Simulation summary

formula	symmetry	case	method	remark	result
Co2MnSb	Fm-3m, no. 225	keeping the Co2MnGa lattice	HSE06	-	lowest zone-centre optic mode frequency (negative when imaginary) 189.6 cm-1
AgBCd2O4	I-42m, no. 121	keeping the AgZn2BO4 lattice	PET-OMat-S (machine-learned potential)	-	lowest zone-centre optic mode frequency (negative when imaginary) -93.00 cm-1
CoNi2Ga3	P4/mmm	at 6 GPa	r2SCAN	-	lowest zone-centre optic mode frequency (negative when imaginary) 117.9 cm-1
Hf3IrRu2	P4/mmm, no. 123	-	PBEsol	-	lowest zone-centre optic mode frequency (negative when imaginary) 71.17 cm-1; ab-plane electron-phonon resistivity at 300 K 20.88 micro-ohm cm; phonon resistivity ρph parallel to c at T = 300 K 26.98 micro-ohm cm; electron-phonon coupling strength λ 0.387; mean free path le of conduction electrons at 300 K 7.815 nm
SSc2Se3Y2	Pm, no. 6	-3% equibiaxial strain in (001), other strain components zero	PET-OMat-S (machine-learned potential)	-	lowest zone-centre optic mode frequency (negative when imaginary) 98.14 cm-1
CNbRuTi	P-6m2, no. 187	-	PET-OMAD-S (machine-learned potential)	-	lowest zone-centre optic mode frequency (negative when imaginary) 41.76 cm-1
As3Ga2In2Sb	P3m1, no. 156	-	PET-OMat-S (machine-learned potential)	-	lowest zone-centre optic mode frequency (negative when imaginary) 30.91 cm-1; direction-averaged lattice contribution to the thermal conductivity at 300 K 11.20 W/(m·K); κL perpendicular to c at 300 K 12.12 W/(m·K); κL,c(300 K) 9.367 W/(m·K); orientation-averaged phonon thermal conductivity at 300 K for isotopically pure material 11.27 W/(m·K)
LaNaOSe	P4/nmm, no. 129	-	r²SCAN+D3(BJ)-ATM	-	lowest zone-centre optic mode frequency (negative when imaginary) 58.23 cm-1; average high-frequency dielectric constant 4.882; zero-frequency electronic refractive index (directional average) 2.210; double refraction (ne − no) -0.105
BaAlGeF	P4/nmm	-	PBEsol	-	lowest zone-centre optic mode frequency (negative when imaginary) 74.67 cm-1
CaMnF6	R-3	+1.5% biaxial strain in the (0001) plane, other dimensions held	HSE06	-	lowest zone-centre optic mode frequency (negative when imaginary) 43.02 cm-1
C18H10Te4	P-1, no. 2	at a pressure of 4.5 GPa	r²SCAN+D3(BJ)	-	lowest zone-centre optic mode frequency (negative when imaginary) 49.85 cm-1
CGe3Si2Sn2	Amm2, no. 38	at a pressure of 4 GPa	PBEsol	-	lowest zone-centre optic mode frequency (negative when imaginary) 31.04 cm-1
ordered CdS0.75Te0.25	Amm2, no. 38	-	Stillinger-Weber (force field)	-	lowest zone-centre optic mode frequency (negative when imaginary) 73.69 cm-1
Cr5Pt	Cmmm, no. 65	-	PBEsol	doubtful	lowest zone-centre optic mode frequency (negative when imaginary) 73.97 cm-1
InO4W	P21/c, no. 14	uniaxial strain ∥ [100]: -3.6%	SevenNet-0 (machine-learned potential)	-	lowest zone-centre optic mode frequency (negative when imaginary) 79.80 cm-1
ZnHfN2	I41/amd	-	PET-OMAD-S (machine-learned potential)	-	lowest zone-centre optic mode frequency (negative when imaginary) -95.04 cm-1
NiAs-type NbS	-	-	r2SCAN	-	lowest zone-centre optic mode frequency (negative when imaginary) 145.8 cm-1
Zn3SeTe2	Pmm2	-	Stillinger-Weber (force field)	-	lowest zone-centre optic mode frequency (negative when imaginary) 48.09 cm-1
Pt2S8Se2Sn3	P3m1, no. 156	uniaxial strain ∥ [11-20]: -1%	PET-OMat-S+D3(BJ) (machine-learned potential)	-	lowest zone-centre optic mode frequency (negative when imaginary) 17.35 cm-1
GeIn2SnTe4	P2/m, no. 10	-	PBEsol	-	lowest zone-centre optic mode frequency (negative when imaginary) 33.00 cm-1
Ga3GeMg6Si2	C2, no. 5	biaxial ε∥ = -2.4%, (001) plane	PBEsol	-	lowest zone-centre optic mode frequency (negative when imaginary) 75.15 cm-1
Al3Ga2O8	C2/m, no. 12	biaxial ε∥ = +2%, (010) plane	SevenNet-0 (machine-learned potential)	-	lowest zone-centre optic mode frequency (negative when imaginary) 143.0 cm-1
Ge2Re3Sn	P6/mmm, no. 191	-	SevenNet-l3i5 (machine-learned potential)	-	lowest zone-centre optic mode frequency (negative when imaginary) -78.65 cm-1
Cs2TaOCl5	I4mm	-	r2SCAN	-	lowest zone-centre optic mode frequency (negative when imaginary) 15.15 cm-1; average high-frequency dielectric constant 2.736; zero-frequency electronic refractive index (directional average) 1.654; double refraction (ne − no) -0.046
AuInZr	F-43m, no. 216	-	MACE-MPA-0 (machine-learned potential)	-	lowest zone-centre optic mode frequency (negative when imaginary) 129.9 cm-1
Mg2NiSc2	I4/mmm, no. 139	biaxial ε∥ = -2%, (001) plane	PBEsol	-	lowest zone-centre optic mode frequency (negative when imaginary) 117.3 cm-1
LiNOPb	R3m, no. 160	-	PBEsol	-	lowest zone-centre optic mode frequency (negative when imaginary) 91.91 cm-1; direction-averaged lattice contribution to the thermal conductivity at 300 K 9.874 W/(m·K); κL perpendicular to c at 300 K 12.01 W/(m·K); orientation-averaged phonon thermal conductivity at 300 K for isotopically pure material 9.908 W/(m·K)
CdZnGe2Sb4	I-4	-	PBEsol	-	lowest zone-centre optic mode frequency (negative when imaginary) 38.65 cm-1
Ti2Al	P63/mmc	-	PBEsol	-	lowest zone-centre optic mode frequency (negative when imaginary) 124.7 cm-1
NbO7Sc2Si	Cm, no. 8	keeping the Sc2NbVO7 lattice	PBEsol	-	lowest zone-centre optic mode frequency (negative when imaginary) 93.13 cm-1
AgAu2Cu	Pmm2, no. 25	-	PBEsol	-	lowest zone-centre optic mode frequency (negative when imaginary) 58.41 cm-1; electron-phonon coupling strength λ 0.198; mean free path le of conduction electrons at 300 K 27.50 nm
HfMo3Nb2	Cmmm, no. 65	-	PET-OMat-S (machine-learned potential)	-	lowest zone-centre optic mode frequency (negative when imaginary) 50.96 cm-1